## tetragonal InScAg$_{15}$P$_{15}$N$_{32}$ (I-4, no. 82)
r2SCANh results
conventional cell volume: 1436 Å³
number of atoms in the cell: 128
volume per atom: 11.22 Å³

## orthorhombic PtPd$_{3}$SiGe$_{3}$ (Imm2, no. 44)
r2SCAN results
conventional cell volume: 247.0 Å³
number of formula units Z: 2
volume per atom: 15.44 Å³